compound & space group & case & method & remark & energy of formation [eV per atom] \\
\hline
rhombohedral V2MoN3 & R32 & - & DFT-r2SCAN & - & -1.08 \\
cubic Co5AuS8 & F-43m & - & DFT-r2SCAN & - & -0.46 \\
rhombohedral GeAs2Te4 & R3m & ordered, space group R3m, 30% unlike pairs & r²SCAN+rVV10 & - & 0.00 \\
tetragonal ordered Cd0.5Hg0.5O & I-42d & - & WC & doubtful: it includes the strain energy of another functional's geometry & -0.77 \\
monoclinic ordered In0.5Ga0.5S0.5Se0.5 & C2/m & - & DFT (LDA) & doubtful: it includes the strain energy of another functional's geometry & -0.50 \\
hexagonal Hf3Zr2Ga3 & P6_3/mcm & - & DFT-r2SCAN & - & -0.53 \\
monoclinic Ca3La2Rh2 & C2/m & - & DFT-r2SCAN & - & -0.46 \\
monoclinic NaAlH2 & Pm & - & DFT-r2SCAN & - & -0.15 \\